Simulation summary

At the HSE06 level, NaTl2UCl6 [C2/m] shows a magnitude of the largest U magnetic moment within atomic spheres of 2.71 μB.

According to r2SCAN, Ti2NbCo3 [Imma] has a 3d-projected local density of states at the Fermi level per eV per titanium atom of 0.67, a 4d-projected local density of states at the Fermi level per eV per niobium atom of 0.74 and a 3d-projected local density of states at the Fermi level per eV per cobalt atom of 0.21.

According to r2SCAN+rVV10, YPuBr5 [P21/m] has a DOS at EF of 0.13 per eV per atom.

At the r2SCAN+rVV10 level, Cs3Sr2Br4Cl3 [Imm2] shows a hole mass parallel to the c-axis of 5.2 mₑ, a mh* (∥ a) of 6.8 mₑ and a b-axis hole mass mh,b of 43 mₑ.

At the r2SCAN level, SrCa11(O2)6F12 [P1] shows a V/N of 13.3 Å^3/atom.

At the PBEsol level, a neutral U vacancy (V_U) in Li3UO4 [I4/mmm] (periodic cell with 40 atoms) shows a theoretical widest band gap in the vicinity of the Fermi level of 1.482 eV and a theoretical electronic gap between occupied and empty levels of 0.172 eV.

At the r2SCAN+rVV10 level, Pa2SCl8 [C2/m] shows a me* of 15.00 mₑ.

According to r2SCAN, Sr2CuAsN [P21/m] has a ΔEf of -0.82 eV atom⁻¹.

At the r2SCAN level, Sc3PdAu2 [P4/mmm] shows a DOS at EF with SOC of 0.58 per eV per atom.

According to r2SCAN+rVV10, C12H14Cl2N2Sn [P21/c] has a hydrostatic pressure coefficient of the energy gap of -36.9 meV/GPa, a theoretical derivative of the band gap with respect to ln V of 0.44 eV, a theoretical direct-gap volume deformation potential aV of 0.33 eV and a bulk modulus (K) of 11.8 GPa.

According to r2SCAN, strontium orthovanadate [R-3c] has a ΔEf of -3.13 eV atom⁻¹.

At the r2SCAN+rVV10 with HSE06 band edges level, Hf-site Fe (Fe_Hf) in Hf3ZrS8 [R-3m] shows a donor level (+1/0) above Ev of 0.38 eV, a donor level (+1/0) below Ec of 1.32 eV, an acceptor level (0/-1) above Ev of 0.58 eV, an acceptor level (0/-1) below Ec of 1.12 eV, a double acceptor level (-1/-2) above Ev of 1.51 eV and a double acceptor level (-1/-2) below Ec of 0.19 eV.

At the r2SCAN+rVV10 level, amorphous (HfO2)0.67(ZrO2)0.2(SiO2)0.13 (remark: a learned potential made the glass) shows a volumetric mass density of 7.750 g/cc, a Young's modulus (Y) of 141.899 GPa, an average cation coordination of 6.140, an average bond distance of 2.077 Å and an energy of formation of -3.600 eV atom⁻¹.

At the r2SCAN+U level, BaCoFeCmO6 [Cm] shows a theoretical energy gap of 0.00 eV.

According to r2SCAN, Sc2RuAu [P4/mmm] has a ΔEf of -0.80 eV atom⁻¹.

According to HSE06, selenium monosulfide [Fddd] has a theoretical Eg (direct) of 2.14 eV and a theoretical band gap including spin-orbit coupling of 2.01 eV.

At the HSE06 + SOC level, the interface of InP with In0.8125Al0.0625Ga0.125As on a (001) InP substrate shows a ΔEc (In0.8125Al0.0625Ga0.125As relative to InP) of -0.366 eV, a ΔEv (InP relative to In0.8125Al0.0625Ga0.125As) of -0.496 eV, a theoretical Eg(InP) of 1.384 eV and a theoretical Eg(In0.8125Al0.0625Ga0.125As) of 0.522 eV.

At the r2SCAN level, Zr2Cu2In [P42/mnm] shows a pressure dependence ∂νi/∂P of the highest-frequency vibration of 3.5 cm-1/GPa, a −d ln ω_max/d ln V of 1.78, a minimum of −∂ln ωi/∂ln V over modes with ωi ≥ 50 cm-1 of 1.1 and an elastic bulk modulus of 122 GPa.

At the r2SCAN+rVV10 level, Rb6HgO2 [P-31m] shows a volume-normalized absorption cross section of a small nanosphere in water (400–700 nm) of 19 μm²/μm³ and a volume-normalized absorption cross section of a small nanosphere in water (700–1350 nm) of 21 μm²/μm³.

At the r2SCAN+rVV10 level, C11H10ClCuN3O2 [P-1] shows a V/N of 9.8 Å^3/atom.

According to r2SCAN, K3HCl2 [P-3m1] (uniaxially strained by +1.5% along [11-20]) has an average strain perpendicular to the loading direction of -0.438 %.

According to r2SCAN+rVV10, AgMo6Se6 [C2/m] has a bare intraband plasma frequency ħω_p of 1.48 eV, a minimum principal-axis bare plasma energy ħω_p,min of 0.45 eV, an energy of the lowest plasmon mode of 20.56 eV, a fraction of incident sunlight absorbed by an opaque specimen of 60 %, a visible light transmission (VLT) through a 10 nm film of 27 % and a width of the photon-energy range with hyperbolic dispersion of 0.15 eV.

According to r2SCAN with HSE06 band edges, In on Sn's site in Ag2SnGeS4 [Pmn21] has a donor level (+1/0) above Ev of 0.73 eV, a donor level (+1/0) below Ec of 1.46 eV, an acceptor level (0/-1) above Ev of 0.94 eV and an acceptor level (0/-1) below Ec of 1.25 eV.

At the PET-OMAD-S (machine-learned potential) level, KBaSb [P63/mmc] shows an elastic modulus C44 of 20.61 GPa, a polycrystalline Poisson's ratio ν (Hill average) of 0.229, a polycrystalline longitudinal sound velocity of 3.162 km/s, a transverse sound velocity vt of the polycrystalline aggregate of 1.873 km/s and a Debye temperature from elastic constants of 184.6 K.